Simulation summary

Y3NiSe2 [Immm]
functional: r2SCAN
minimum yttrium–nickel bond distance d_min: 2.70 Å
minimum yttrium–selenium bond distance d_min: 2.90 Å